{"compound": "AuPd8Ca3", "space_group": "No. 160", "method": "DFT-r2SCAN", "remark": "metallic, and in good metals electrons carry most of the heat", "K/G": 2.81, "speed of sound (longitudinal) [km/s]": 4.25, "v_t [km/s]": 2.09, "average speed of sound [km/s]": 2.35, "θ_Debye [K]": 266, "minimal lattice thermal conductivity (k_min) [W/mK]": 0.68}
{"compound": "ZnPt2Pd", "space_group": "No. 65", "method": "DFT-r2SCAN", "remark": "metallic, and in good metals electrons carry most of the heat", "K/G": 3.04, "speed of sound (longitudinal) [km/s]": 4.42, "v_t [km/s]": 2.11, "average speed of sound [km/s]": 2.37, "θ_Debye [K]": 289, "minimal lattice thermal conductivity (k_min) [W/mK]": 0.80}